We ran r2SCAN+rVV10 on the MnCuGa(10-10) surface (P-62m) (film 14.1 angstroms in thickness) (remark: doubtful: it includes the strain energy of another functional's geometry) and found that its surface energy is 1.60 J/m2.